1. Ta₄GeSi (I422): r²SCAN ρλ product along [001] 13.91 10⁻¹⁶ Ω m²
2. HfInTe₂ (R3̄m): PBEsol ρλ product along [001] 32.58 10⁻¹⁶ Ω m²
3. MgScIrPt (P4mm): TM ρλ product along [001] 19.38 10⁻¹⁶ Ω m²
4. Ta3NbMo2 (P4/mmm): r²SCAN ρλ product along [001] 10.70 10⁻¹⁶ Ω m²